Within BEEF-vdW, Ir3Fe (Pm-3m, #221) (+2.25% biaxial strain in the (111) plane) is found to have a density of states N(E) averaged over approximately E_F ± 0.4 eV of 1.109 states/eV per atom and a largest atomic spin magnetic moment of 2.647 Bohr magnetons.